- Pt₄Li₃Ge (No. 166): r²SCAN unit cell volume (hexagonal axes, Z = 3) 312.5 Å³
- Zn₃Ga₂RuLa₃ (No. 189): r²SCAN+SOC unit cell volume (9 atoms) 197.7 Å³
- InBaF₅ (No. 15): r²SCAN unit cell volume (28 atoms) 395.1 Å³, volume per atom 14.11 Å³
- rocksalt BP: PET-OMat-S (machine-learned potential) unit cell volume (Z = 4) 77.63 Å³
- CuC₄N₂H₄Cl₂ (No. 12): rVV10 unit cell volume (Z = 2) 299.9 Å³
- Mg2Pd3As2 (C2/m): PBEsol unit cell volume 232.7 Å³, number of atoms in the cell 14
- RhZr₃Hf₃Sb₂ (No. 189): PBEsol unit cell volume 187.3 Å³, number of atoms in the cell 9
- GeTl₂S₄ (No. 12): PET-MAD-S 1.6 (machine-learned potential) unit cell volume 329.0 Å³, number of atoms in the cell 14, volume per atom 23.50 Å³